| Crystal | Space group | Method | Remark | Total magnetic moment [μB per formula unit] |
|---|---|---|---|---|
| Sr4Ti3GeO12 | P4/mnc | r2SCAN meta-GGA | - | 0.00 |
| Ga3PTe3 | C222_1 | HSE06 hybrid DFT | - | 0.00 |
| YMnAlO5 (yttrium manganese aluminum oxide) | Pbam | r2SCAN+U | - | 0.00 |
| Pd2SeCl2 | Imm2 | r2SCAN+rVV10 | - | 0.00 |
| PdCrO2 (palladium chromium oxide) | C2/m | TPSS | - | 0.00 |
| Sc2H | P3m1 | DFT (PBE) | - | 0.00 |
| α-As2Te3 | C2/m | r2SCAN+rVV10 | - | 0.00 |
| LiLaTe2 (lithium lanthanum telluride) | R-3m | r2SCAN+rVV10 | - | 0.00 |
| Ar4K2Te | P-6m2 | r2SCAN meta-GGA | - | 0.00 |
| Li5Zn2Ni3In5O15 | Imm2 | r2SCAN meta-GGA | - | 0.00 |
| Ti2MnAs2O10 | P2_1/c | r2SCAN meta-GGA | another spin order may be lower | 5.00 |
| YAu2Si2 (yttrium gold silicide) | I4/mmm | DFT (PBEsol) | - | 0.00 |
| Cd8Ag16GeSi7S32 | Cm | r2SCANh | - | 0.00 |
| CdMnSe2 | R3m | PBE0 | not the ground state | 5.0 |
| Mn2Al3Cd9 intermetallic | C2 | DFT (PBEsol) | another spin order may be lower | 5.29 |
| Sn2Co3Ni3Li4O16 | Cm | r2SCAN+U | - | 3.00 |
| Zr2CoSi (zirconium cobalt silicide) | Pmc2_1 | r2SCAN meta-GGA | - | 0.00 |
| Hf2Ta2C3 (hafnium tantalum carbide) | R-3m | DFT-LDA | - | 0.00 |
| V3Mn2Ru intermetallic | P4/mmm | r2SCAN meta-GGA | - | 0.05 |
| Ti2FeCu2 intermetallic | I4/mmm | DFT (PBEsol) | the magnetic order is undecided | 0.28 |
| CoCu5 intermetallic | Cmmm | DFT (PBEsol) | another spin order may be lower | 1.21 |
| Ba2RhAg intermetallic | P6_3/mmc | vdW-DF3-opt2 | - | 0.00 |
| AcRu2Si2 (actinium ruthenium silicide) | I4/mmm | r2SCAN meta-GGA | - | 0.00 |
| Mg2ZrNi intermetallic | Cmcm | r2SCAN meta-GGA | - | 0.00 |